First-principles data

crystal	functional	remark	result
Pd(001) on HfGeO4(112) (scheelite structure)	r2SCAN+rVV10 with HSE06 band edges	-	Φ_Bn 3.14 eV
cubic NiAl (110)/hexagonal CaP (10-10) Schottky contact	r2SCAN+rVV10 with HSE06 band edges	this method failed a lab check: a barrier's change between two metals on one substrate	Φ_Bn 0.224 eV; Φ_Bp 0.802 eV
Al (111)/1L WSSe (S side down) junction	r2SCAN+rVV10 with HSE06 band edges	this method failed a lab check: a barrier's change between two contacts, against spectra	Φ_Bn 0.422 eV; Φ_Bp 1.508 eV
YGa/ZnSe (110) interface	r2SCAN with HSE06 band edges	this method failed its lab check	Φ_Bn 0.31 eV; Φ_Bp 1.98 eV